Calculated properties

* Sn3NiN [Cmcm]: PET-OMat-S (machine-learned potential) conventional cell volume 356.9 Å³, number of atoms in the cell 20
* trigonal Mn₂N₃ [P3̄m1, trigonal]: DFT (r2SCAN) unit cell volume (5 atoms) 58.20 Å³
* cubic FeBaO₃ [Pm3̄m, cubic]: MACE-MPA-0 (machine-learned potential) unit-cell volume 65.38 Å³, number of atoms in the cell 5
* trigonal Sn₉Si₂C [P3m1, trigonal]: DFT-PBEsol volume of the unit cell (12 atoms) 345.9 Å³